First-principles data

Task: estimate the r²SCAN result for Cu12GaSi3 (P4/mmm).
Answer: energy above hull (E_hull) 30 meV/atom, cohesive energy per atom 4.03 eV per atom, density of states at the Fermi energy 0.26 per eV per atom, band-structure Sommerfeld coefficient γ_band 9.9 mJ/(mol K²) and ρ 8.10 g/cm^3

Task: estimate the r²SCAN result for Ca2AgAu (Amm2).
Answer: energy above hull (E_hull) 0.0 meV/atom, cohesive energy per atom 3.20 eV per atom, density of states at the Fermi energy 0.63 per eV per atom, band-structure Sommerfeld coefficient γ_band 5.92 mJ/(mol K²), ρ 6.17 g/cm^3 and ΔE_f with SOC -0.587 eV per atom